MACE-MPA-0 (machine-learned potential) gives PdInSb (space group P4/nmm) a min. optical phonon freq. at Γ (imag. as negative) of 65.31 1/cm.
r2SCAN with HSE06 band edges gives N substituting for S (N$_{S}$) in CuAu-ordered copper indium sulfide (space group P-4m2) an acceptor ionization energy (−1/0) of 0.17 eV and an acceptor level (−1/0) below E$_c$ of 0.95 eV.
r2SCAN+U gives hexagonal perovskite Ba$_3$Cr$_2$WO$_9$ a m$_e$* of 1.80 mₑ.
DFT-r2SCAN gives ScNi$_2$B$_2$ (space group I4/mmm) a shear elastic modulus of 120 GPa, a modulus of elasticity in tension of 304 GPa, a ν of 0.27, a mass density of 6.05 g/cm3, a bulk modulus of 216 GPa and a universal elastic anisotropy (A$_U$) of 0.94.
r2SCAN+rVV10 predicts that Mg3GeI8 (space group R-3m) has a mean atoms-in-molecules (AIM) basin volume for Mg of 6.5 Å3, a mean atoms-in-molecules (AIM) basin volume for Ge of 18.8 Å3 and a mean atoms-in-molecules (AIM) basin volume for I of 47.2 Å3.
DFT-r2SCAN gives Na5PuO6 (space group C2/m) (at 300 K) a frequency at which the normalised accumulated lattice thermal conductivity reaches 50% of 70 1/cm and a frequency at which the normalised accumulated lattice thermal conductivity reaches 90% of 481 1/cm.
DFT-r2SCAN gives LaFe$_2$GeC (space group Cmcm) (remark: metallic, and in good metals electrons carry most of the heat) a Pugh's ratio B/G of 1.68, a longitudinal sound velocity v$_L$ of 5.25 km/s, a v$_t$ of 3.02 km/s, an average sound speed v$_{avg}$ of 3.36 km/s, a Debye temp. of 397 K and a lower limit of lattice thermal conductivity of 0.99 W m⁻¹ K⁻¹.
r2SCAN+rVV10 gives In$_4$BiTe$_2$ (space group C2/m) a C$_{44}$ of 5.5 GPa, a C$_{55}$ of 13.2 GPa, a C$_{66}$ of 20.2 GPa, a C$_{15}$ of 6.9 GPa, a C$_{25}$ of 6.4 GPa and a C$_{35}$ of 1.2 GPa.
DFT-r2SCAN predicts that CoAsS (cobalt sulfarsenide) (space group Pmn2$_1$) has a mass density of 6.23 g/cm3 and a decomposition energy ΔE$_d$ (compound minus competing phases) of -64 meV atom⁻¹. In the lab, CoAsS (cobaltite, Pca21) shows a density of 6.2 g/cm³.
HISS predicts that Pb$_3$HgS$_2$Se$_2$ (space group R3m) (remark: doubtful) has a m$_e$* of 0.20 mₑ.
r2SCAN shifted to the HSE06 gap gives Hf$_2$Pt$_2$GaSb (space group I-42d) a refractive index perpendicular to the c axis at 589 nm of 5.07 and a refractive index along the c axis at 589 nm of 5.08.
r2SCAN+rVV10 predicts that SbAs$_3$Te$_6$ (space group P2$_1$/m) has an incompressibility of 25 GPa.
r2SCAN+rVV10 gives HgZn3Te4 (space group Pmn21) a mean atoms-in-molecules (AIM) basin volume for Hg of 28.7 Å3, a mean atoms-in-molecules (AIM) basin volume for Zn of 16.9 Å3 and a mean atoms-in-molecules (AIM) basin volume for Te of 39.3 Å3.
HSE06 + spin-orbit coupling predicts that Ag$_2$HgGeTeS$_3$ (space group Cm) has a Seebeck coefficient S of the undoped material in its most conductive direction at 600 K of -164 uV/K, a Seebeck coefficient S of the undoped material in its most conductive direction at 900 K of -92 uV/K, a 600 K undoped thermopower along the axis of second-highest σ of -561 uV/K, a 900 K undoped thermopower along the axis of second-highest σ of -395 uV/K, an intrinsic S at T = 600 K along the principal axis with the smallest σ of -634 uV/K and an intrinsic S at T = 900 K along the principal axis with the smallest σ of -434 uV/K.
DFT-PBEsol predicts that NaSr2LiCl6 (space group R3) has an elastic stiffness c13 of 14.68 GPa, an elastic stiffness c33 of 26.01 GPa, an elastic stiffness c44 of 11.65 GPa, an isotropic Poisson ratio (VRH) of 0.308, a polycrystalline longitudinal sound velocity of 3.576 km/s and a polycrystalline transverse sound velocity of 1.884 km/s.
r2SCAN with HSE06 band edges gives the N self-interstitial (N$_{i}$) in cubic magnesium nitride (remark: further charges may be stable) a number of unpaired electrons in the +1 charge state of 2, a number of unpaired electrons in the 0 charge state of 1 and a number of unpaired electrons in the -1 charge state of 0.00.